We ran r²SCAN on Mn2FeSi (space group I4/mmm) and found that its electrons per atom (filled shells, Mn 3d) is 5.7, its band centre from the Fermi level (filled shells, Mn 3d) is -3.02 eV, its electrons per atom (filled shells, Fe 3d) is 7.1, its band centre from the Fermi level (filled shells, Fe 3d) is -2.03 eV, its electrons per atom (filled shells, Si 3p) is 3.3 and its band centre from the Fermi level (filled shells, Si 3p) is -4.42 eV. We ran r²SCAN on ordered In1.5Ga0.5O3 (space group R-3) and found that its electrons per atom (filled shells, Ga 4p) is 0.7, its band centre from the valence band top (filled shells, Ga 4p) is -3.18 eV, its electrons per atom (filled shells, O 2p) is 4.9 and its band centre from the valence band top (filled shells, O 2p) is -1.96 eV. We ran r²SCAN on K3BiO3 (space group I-43m) and found that its electrons per atom (filled shells, K 3p) is 6.0, its band centre from the valence band top (filled shells, K 3p) is -12.40 eV, its electrons per atom (filled shells, Bi 6s) is 1.5, its band centre from the valence band top (filled shells, Bi 6s) is -8.18 eV, its electrons per atom (filled shells, Bi 6p) is 1.8 and its band centre from the valence band top (filled shells, Bi 6p) is -2.38 eV. When MnCo3Si4 (space group R3) is calculated with r²SCAN, the electrons per atom (filled shells, Mn 3d) is 6.3, the band centre from the Fermi level (filled shells, Mn 3d) is -1.84 eV, the electrons per atom (filled shells, Co 3d) is 8.0, the band centre from the Fermi level (filled shells, Co 3d) is -2.46 eV, the electrons per atom (filled shells, Si 3p) is 2.8 and the band centre from the Fermi level (filled shells, Si 3p) is -5.24 eV. When W4Ir5Ga (space group P4/mmm) is calculated with r²SCAN, the electrons per atom (filled shells, Ga 4p) is 2.3 and the band centre from the Fermi level (filled shells, Ga 4p) is -5.33 eV. When PbAl2Si2O8 (space group C2/c) is calculated with r²SCAN, the electrons per atom (filled shells, Si 3p) is 0.9, the band centre from the valence band top (filled shells, Si 3p) is -3.90 eV, the electrons per atom (filled shells, O 2p) is 5.2 and the band centre from the valence band top (filled shells, O 2p) is -2.35 eV. We ran r²SCAN on BaRhCuZn (space group R3m) and found that its electrons per atom (filled shells, Zn 3d) is 10 and its band centre from the Fermi level (filled shells, Zn 3d) is -7.21 eV. We ran r²SCAN on InAlIrO6 (space group P-31c) and found that its electrons per atom (filled shells, In 5s) is 0.5, its band centre from the valence band top (filled shells, In 5s) is -5.82 eV, its electrons per atom (filled shells, In 5p) is 0.7, its band centre from the valence band top (filled shells, In 5p) is -4.35 eV, its electrons per atom (filled shells, Al 3p) is 0.6 and its band centre from the valence band top (filled shells, Al 3p) is -4.58 eV.